Computed values

- MgPtTeO6 [P4_2nm], temperature: 300: HSE06 lattice part of the thermal conductivity parallel to c at 300 K (Boltzmann transport theory, HSE06 hybrid DFT) 42.32 W/mK
- ZrSiO4 [I4_1/amd], temperature: 300: HSE06 lattice part of the thermal conductivity parallel to c at 300 K (Boltzmann transport theory, HSE06 hybrid DFT) 23.69 W/mK [expt.: thermal conductivity 4.05 W/(m K) (zircon, single crystal, along c, 311 K, natural mineral, high vacuum apparatus)]